PBEsol predicts that Cu₂Zr₃ in #139 (remark: without LO-TO splitting) has a highest zone-center phonon frequency of 230 cm-1.
HSEsol predicts that Mo₂Mg₄O₉ in #15 has a volume of 10 Å³/atom.
r²SCAN predicts that Na2CaPd2O6 in C2/m has a distance to the next valence band of 0.44 eV.
r²SCAN gives TaIr₃Ba₄O₁₂ in #166 (for T = 300 K) a median free path (heat carriers) of 21 nm, a median speed (heat carriers) of 2.3 km/s and a median lifetime (heat carriers) of 9.7 ps.
PBEsol gives SrLa2Si2S2 in R-3m a shear modulus of 40 GPa and a Young's modulus of 101 GPa.
r²SCAN predicts that InIrHf₂ in #123 has a unscreened plasma energy of free electrons of 3.55 eV, a least unscreened plasma energy over polarisations of 2.85 eV, a lowest plasmon of 14.16 eV, a sunlight absorbed by an opaque piece of 47 %, a daylight through a 10 nm film of 22 % and a width of hyperbolic range of 0.00 eV.
r²SCAN gives AuMoV₂ in #129 a reflectance (450 nm) of 59 %, a reflectance (550 nm) of 62 %, a reflectance (633 nm) of 67 % and a reflectance (650 nm) of 67 %.
PBEsol gives Au substituting for Pt in NbPt2 in Immm (1 in 18) a substitution energy of 0.8 eV.